{"compound": "V3Cr2Ni", "space_group": "P4/mmm", "method": "DFT-r2SCAN", "Curie temperature [K]": 1220, "mean field temperature [K]": 1860, "Curie Weiss temperature [K]": -2580, "magnon bandwidth [meV]": 693}